DFT results

| Crystal | Space group | Theory | Result |
|---|---|---|---|
| W3ReS6Se2 | No. 156 | PBE+D3(BJ) | unit-cell volume (Z = 1) 213.9 Å³; volume per atom 17.83 Å³ |
| HfSiO4 | No. 11 | DFT (LDA) | unit-cell volume 123.5 Å³; number of formula units Z 2; volume per atom 10.29 Å³ |
| Hf5TiTe6 | No. 189 | PET-OMat-S (machine-learned potential) | unit-cell volume 279.4 Å³; number of formula units Z 1 |
| RbYOSe | No. 25 | DFT-PBE | unit-cell volume 123.2 Å³; number of atoms in the cell 4 |
| Co2Ga2Ge | P-3m1 | DFT (r2SCAN) | unit-cell volume (Z = 1) 66.40 Å³ |
| NaCl-type BaTe | - | DFT-PBE | unit-cell volume 356.2 Å³; number of formula units Z 4 |
| Bi6Sb2SeSTe10 | No. 1 | PBE+D3(BJ) | unit-cell volume 647.2 Å³; number of atoms in the cell 20 |
| Co4NiCu3 | No. 3 | DFT-PBE | unit-cell volume 90.39 Å³; number of atoms in the cell 8 |